{"formula": "2H-barium manganite", "sg": "P63/mmc", "xc": "DFT-PBEsol", "remark": "not the ground state", "magnetic moment per formula unit [μB]": 2.99}
{"formula": "Ba5Hg", "sg": "C2/m", "xc": "DFT-r2SCAN", "remark": "the magnetic order is undecided", "total magnetic moment per formula unit [Bohr magnetons]": 1.08}